- In6ZrSc in P4/mmm, tetragonal: r²SCAN magnitude of the Zr quadrupole coupling constant 4.45 MHz, highest zero-field quadrupole resonance frequency of the Zr nuclei 1.33 MHz
- AlMgAg2S4 in I-4, tetragonal: r²SCAN magnitude of the Al quadrupole coupling constant 0.320 MHz, highest zero-field quadrupole resonance frequency of the Al nuclei 0.096 MHz, EFG tensor eigenvalue V_zz for S -4.23 ×10²¹ V/m², EFG asymmetry parameter η at the S site 0.28, magnitude of the S quadrupole coupling constant 7.10 MHz, highest zero-field quadrupole resonance frequency of the S nuclei 3.60 MHz
- RhNi2Ti2 in P4/mbm, tetragonal: r²SCAN magnitude of the Ni quadrupole coupling constant 28.3 MHz, highest zero-field quadrupole resonance frequency of the Ni nuclei 14.6 MHz, EFG tensor eigenvalue V_zz for Rh 5.36 ×10²¹ V/m², EFG asymmetry parameter η at the Rh site 0.00
- Zr3Hf3ScN8 in R-3m, rhombohedral: r²SCAN magnitude of the Hf quadrupole coupling constant 493 MHz, highest zero-field quadrupole resonance frequency of the Hf nuclei 96.4 MHz, EFG tensor eigenvalue V_zz for Zr -2.55 ×10²¹ V/m², EFG asymmetry parameter η at the Zr site 0.78, magnitude of the Zr quadrupole coupling constant 10.9 MHz, highest zero-field quadrupole resonance frequency of the Zr nuclei 2.98 MHz
- La2GeAt2 in R-3m, rhombohedral: r2SCAN+rVV10 magnitude of the Ge quadrupole coupling constant 2.16 MHz, highest zero-field quadrupole resonance frequency of the Ge nuclei 0.360 MHz, EFG tensor eigenvalue V_zz for At 6.14 ×10²¹ V/m², EFG asymmetry parameter η at the At site 0.00
- CoNiAs2S2 in P21, monoclinic: r²SCAN magnitude of the Co quadrupole coupling constant 22.2 MHz, highest zero-field quadrupole resonance frequency of the Co nuclei 4.75 MHz
- PdGe2 in Pnnm, orthorhombic: r²SCAN magnitude of the Ge quadrupole coupling constant 47.2 MHz, highest zero-field quadrupole resonance frequency of the Ge nuclei 7.61 MHz
- Zn2GeS4 in I-42m, tetragonal: r²SCAN magnitude of the Ge quadrupole coupling constant 0.805 MHz, highest zero-field quadrupole resonance frequency of the Ge nuclei 0.134 MHz, EFG tensor eigenvalue V_zz for S 12.7 ×10²¹ V/m², EFG asymmetry parameter η at the S site 0.79, magnitude of the S quadrupole coupling constant 21.3 MHz, highest zero-field quadrupole resonance frequency of the S nuclei 11.7 MHz